Q: What does PET-MAD-S 1.6 (machine-learned potential) give for PdSn<sub>4</sub> [Ccce]?
A: The cell volume is 484.2 Å³, the number of formula units Z is 4 and the volume per atom is 24.21 Å³.

Q: What does DFT-PBEsol give for CsNa<sub>2</sub>TlCl<sub>4</sub> [P2/m]?
A: The volume of the conventional unit cell is 227.6 Å³ and the number of atoms in the cell is 8.

Q: What does rigid-ion Morse (force field) give for MgGe<sub>2</sub>O<sub>5</sub> [Cmcm]?
A: The unit cell volume (Z = 4) is 344.5 Å³.

Q: What does BEEF-vdW give for dipotassium telluride [Fm-3m]?
A: The cell volume V (12 atoms) is 573.0 Å³ and the volume per atom is 47.75 Å³.

Q: What does PET-OMat-S+D3(BJ) (machine-learned potential) give for HfSnS<sub>2</sub>Se<sub>2</sub> [P3m1]?
A: The unit-cell volume is 141.3 Å³ and the number of formula units Z is 1.

Task: estimate the SOGGA result for Nb<sub>12</sub>MoW<sub>3</sub> [I4/mmm].
Answer: volume of the conventional unit cell 537.0 Å³ and number of formula units Z 2

Task: estimate the DFT-PBEsol result for NaSc2BiO6 [R3].
Answer: unit cell volume (hexagonal axes) 380.5 Å³ and number of atoms in the cell 30

Task: estimate the DFT (LDA) result for germanium(II) sulfide [P2<sub>1</sub>3].
Answer: unit cell volume (8 atoms) 151.1 Å³

Q: What does DFT-r2SCAN give for RbHClF [Pmn21]?
A: The cell volume (Z = 2) is 187.6 Å³.

Task: estimate the DFT-r2SCAN result for SnSi3C2Ge2 [P-4m2].
Answer: volume of the conventional unit cell (8 atoms) 130.9 Å³

Q: What does vdW-DF2 give for AlB2-type chromium diboride [P6/mmm]?
A: The cell volume V is 23.82 Å³ and the number of formula units Z is 1.

Q: What does MACE-MPA-0 (machine-learned potential) give for MnFeCoNi [Pmm2] (remark: not the ground state)?
A: The cell volume V is 45.88 Å³ and the number of atoms in the cell is 4.

Task: estimate the BEEF-vdW result for Ti<sub>4</sub>Zn<sub>3</sub>Hg [I4/mmm].
Answer: unit-cell volume 267.7 Å³ and number of formula units Z 2

Task: estimate the PET-OMAD-S (machine-learned potential) result for ordered Mg<sub>0.25</sub>Zn<sub>0.75</sub>MoO<sub>4</sub> [C2].
Answer: unit-cell volume (48 atoms) 521.1 Å³

Q: What does DFT-r2SCAN give for Zr<sub>6</sub>CN<sub>5</sub> [C2/m]?
A: The unit-cell volume (24 atoms) is 293.8 Å³ and the volume per atom is 12.24 Å³.

Q: What does DFT-r2SCAN give for In<sub>4</sub>BP<sub>3</sub>As<sub>2</sub> [Imm2]?
A: The unit-cell volume is 467.3 Å³, the number of formula units Z is 2 and the volume per atom is 23.36 Å³.

Q: What does DFT-r2SCAN give for Tl5Pd2F13 [Cmmm]?
A: The cell volume V (40 atoms) is 623.6 Å³.

Task: estimate the DFT-r2SCAN result for HfTiO4 [I41/amd].
Answer: unit cell volume (24 atoms) 291.4 Å³

Q: What does PET-OMAD-S (machine-learned potential) give for TiTa2Pt [Ama2]?
A: The conventional cell volume is 262.1 Å³ and the number of atoms in the cell is 16.

Q: What does DFT-r2SCAN give for Ti<sub>12</sub>CO<sub>3</sub>N<sub>2</sub> [Cmm2]?
A: The volume of the conventional unit cell is 444.9 Å³, the number of atoms in the cell is 36 and the volume per atom is 12.36 Å³.

Q: What does DFT-r2SCAN give for InWO<sub>4</sub> [Pnma]?
A: The cell volume V is 793.0 Å³, the number of formula units Z is 8 and the volume per atom is 16.52 Å³.

Task: estimate the DFT-r2SCAN result for Li<sub>2</sub>BaSiSTeSe<sub>2</sub> [Cm].
Answer: cell volume (16 atoms) 417.7 Å³

Q: What does DFT-PBE give for Co<sub>2</sub>AgAl<sub>3</sub> [Cm]?
A: The volume of the conventional unit cell (Z = 2) is 163.4 Å³ and the volume per atom is 13.62 Å³.

Task: estimate the PET-OMAD-S (machine-learned potential) result for Cu2HgGeSe3Te [Cm].
Answer: unit cell volume 383.9 Å³, number of atoms in the cell 16 and volume per atom 23.99 Å³

Task: estimate the DFT-r2SCAN result for ScHfAu<sub>2</sub> [Fm-3m].
Answer: cell volume V (Z = 4) 310.0 Å³

Q: What does CHGNet 0.3.0 (machine-learned potential) give for CaNiO<sub>3</sub> [I4/mcm]?
A: The unit cell volume is 212.2 Å³, the number of formula units Z is 4 and the volume per atom is 10.61 Å³.

Q: What does MACE-MPA-0 (machine-learned potential) give for K2PbHfO4 [P-3m1]?
A: The conventional cell volume is 149.7 Å³ and the number of atoms in the cell is 8.

Task: estimate the HSE12 result for YGaCO [R-3m].
Answer: cell volume (hexagonal axes) 324.7 Å³ and number of atoms in the cell 24

Q: What does PET-OMat-S (machine-learned potential) give for EuAg [Pnma]?
A: The volume of the conventional unit cell is 235.8 Å³ and the number of atoms in the cell is 8.

Task: estimate the r²SCAN+rVV10 result for LaAgSe<sub>2</sub> [P-42<sub>1</sub>m].
Answer: unit cell volume 220.0 Å³ and number of formula units Z 2

Q: What does DFT-r2SCAN give for Cu3VO4 [I-42m]?
A: The cell volume is 183.5 Å³, the number of formula units Z is 2 and the volume per atom is 11.47 Å³.

Q: What does DFT-PBEsol give for L12 Pd3Fe [Pm-3m]?
A: The volume of the unit cell is 55.97 Å³ and the number of atoms in the cell is 4.